Simulation summary

With r²SCAN+rVV10, we obtain for a neutral Te vacancy in CuAlTe2 (space group I-42d) (Te-rich) a formation enthalpy of 3.2 eV. With r²SCAN, we obtain for As4GeSi2 (space group I-42m, no. 121) an effective mass of conduction electrons within the a–b plane of 0.26 m_e and an electron effective mass along c of 0.41 m_e. With r²SCAN, we obtain for BaMg2Ga2N4 (space group P4/m) a magnetization M of 0.0 Bohr magnetons per atom. With anisotropic Eliashberg theory in r²SCAN, we obtain for Ga3Ho2Si (space group Pmm2, no. 25) a T_c (anisotropic Eliashberg, r2SCAN, any SOC correction included) of 1.4 K. With r²SCAN, we obtain for Ba2Ga6Ir (space group P-3m1, no. 164) a C_abs/V of a small sphere in water (400–700 nm) of 21 μm²/μm³ and a C_abs/V of a small sphere in water (700–1350 nm) of 5.5 μm²/μm³. With r²SCAN + spin-orbit coupling, we obtain for LaMnAuGe2 (space group I-4m2) a magnetic anisotropy constant K of -2.96 MJ/m³, a magnetic anisotropy energy (MAE) of -1.9 meV per magnetic atom and a spin-only magnetisation of 0.47 T. With r²SCAN, we obtain for Hf6RuSn2 (space group P-62m, no. 189) a formation energy per atom of -0.4 eV/atom. Calculations on PRb3S4 (space group Pnma, no. 62) with r²SCAN+rVV10 shifted to the HSE06 gap yield a photon energy hν at the 1 per micron onset of direct absorption of 4.29 eV, a theoretical excess of the optical onset over the energy gap of 0.22 eV, a photon energy hν at the 10 per micron onset of direct absorption of 4.55 eV, an absorption coefficient at 589 nm from direct transitions of 0.00 per μm and an ideal PCE at 0.5 μm absorber thickness (direct transitions only) of 0.0 %. Calculations on CaO6SnTe (space group P312, no. 149) with r²SCAN with the gap of HSE06, with independent particles yield a film extinction coefficient at 633 nm of 0.00 and a thin-film refractive index (n) at λ = 633 nm of 1.83. With r²SCAN+rVV10, we obtain for BiMnSe2 (space group R-3m) a N_6s(E_F) of Bi in states/(eV·Bi atom) of 0.030, a N_6p(E_F) of Bi in states/(eV·Bi atom) of 0.47, a N_3d(E_F) of Mn in states/(eV·Mn atom) of 0.33 and a N_4p(E_F) of Se in states/(eV·Se atom) of 0.39. With r²SCAN, we obtain for KHf10Ta20Te10 (space group I4/m) a theoretical energy gap of 0.0 eV. With r²SCAN, we obtain for Rb3MoN3 (space group Cmcm) an E(VB) − E(VB−1) of 0.00 eV. With r²SCAN, we obtain for Mg4P6Rh7 (space group Im-3m, no. 229) a superconducting energy gap of 0.026 meV, a superconducting London penetration depth of 96 nm, a superconducting coherence length of 1900 nm, an electronic heat capacity coefficient renormalised by electron-phonon coupling of 16 mJ/(K² mol of formula units), a N(E_F) for both spins of 0.30 per eV per atom and a plasma frequency of 2.4 eV. With r²SCAN, we obtain for the 121Sb Mössbauer spectrum of FePtSb4 (space group P2/m) an average isomer shift relative to InSb of -0.31 mm/s. With GGA-PBEsol, we obtain for PRh6Sc2 (space group Fm-3m, no. 225) a G-modulus of 67 GPa and a Young modulus of 181 GPa. Calculations on Hg3NbF6 (space group P-31m) with r²SCAN+rVV10 yield a reflectivity for light of wavelength 450 nm of 62 %, a reflectivity for light of wavelength 550 nm of 65 %, a reflectivity for light of wavelength 633 nm of 66 % and a reflectivity for light of wavelength 650 nm of 66 %.